Computed values

Compound & Symmetry & Case & Theory & Remark & Result \\
\hline
Ag3Hg2In3Te8 & P-4, tetragonal & holes & HSE06 + spin-orbit coupling & - & Seebeck coefficient at 900 K and a carrier concentration of 1e+18 cm⁻³ 26 μV K⁻¹; Seebeck coefficient at 900 K and a carrier concentration of 1e+19 cm⁻³ 375 μV K⁻¹; Seebeck coefficient at 900 K and a carrier concentration of 1e+20 cm⁻³ 208 μV K⁻¹; Seebeck coefficient at 900 K and a carrier concentration of 1e+21 cm⁻³ 75 μV K⁻¹ \\
C6H8AgIN2 & P-1, triclinic & holes & HSE06 + spin-orbit coupling & - & Seebeck coefficient at 900 K and a carrier concentration of 1e+18 cm⁻³ 671 μV K⁻¹; Seebeck coefficient at 900 K and a carrier concentration of 1e+19 cm⁻³ 472 μV K⁻¹; Seebeck coefficient at 900 K and a carrier concentration of 1e+20 cm⁻³ 271 μV K⁻¹; Seebeck coefficient at 900 K and a carrier concentration of 1e+21 cm⁻³ 56 μV K⁻¹ \\
Ga2S3 & R-3m & holes & r2SCAN + spin-orbit coupling & The undoped crystal's own electrons and holes change the coefficient by 10 μV/K or more up to 10¹⁹ per cm³ at 600 K and up to 10²⁰ at 900 K, and the second set's often at heavier doping and lower temperature too. Those values, of which some even have their sign reversed, hang on the gap, and on giving electrons and holes the same relaxation time. r2SCAN usually makes a gap too narrow & Seebeck coefficient at 900 K and a carrier concentration of 1e+18 cm⁻³ -157 μV K⁻¹; Seebeck coefficient at 900 K and a carrier concentration of 1e+20 cm⁻³ 371 μV K⁻¹; Seebeck coefficient at 900 K and a carrier concentration of 1e+21 cm⁻³ 214 μV K⁻¹ \\
Sr3Lu2O6 & I4/mmm, tetragonal & holes & r2SCAN + spin-orbit coupling & - & Seebeck coefficient at 900 K and a carrier concentration of 1e+18 cm⁻³ 801 μV K⁻¹; Seebeck coefficient at 900 K and a carrier concentration of 1e+19 cm⁻³ 603 μV K⁻¹; Seebeck coefficient at 900 K and a carrier concentration of 1e+20 cm⁻³ 405 μV K⁻¹; Seebeck coefficient at 900 K and a carrier concentration of 1e+21 cm⁻³ 211 μV K⁻¹ \\